Q: What does r2SCAN+rVV10 give for orthorhombic LiTlUTe₃ (space group Cmcm)?
A: The average volume per atom is 32.0 Å3/atom.

Q: What does r2SCAN+rVV10 give for monoclinic LaAlSiS₅ (space group P2₁/c)?
A: The average volume per atom is 23.4 Å3/atom.

Task: estimate the DFT (r2SCAN) result for monoclinic CrMnB (space group C2/m).
Answer: average volume per atom 9.5 Å3/atom

Task: estimate the DFT (r2SCAN) result for tetragonal V₅W₃ (space group P4/mmm).
Answer: average volume per atom 14.2 Å3/atom